Calculated properties

crystal & method & remark & vibrational entropy (300 K) [k_B per atom] & zero-point vibrational energy (ZPVE) [meV atom⁻¹] \\
\hline
amorphous Zn46In31Zr23 oxide & r2SCAN+rVV10 & a learned potential made the glass & 2.66 & 60.5 \\
a-Ge₃₀Te₃₆Se₃₄ & r2SCAN+rVV10 & a learned potential made the glass & 5.24 & 24.2 \\
a-Ge₁₃As₁₅Se₇₂ & r2SCAN+rVV10 & a learned potential made the glass & 5.00 & 27.0 \\
amorphous Al56Si30La14 oxide & r2SCAN+rVV10 & a learned potential made the glass & 1.83 & 90.4 \\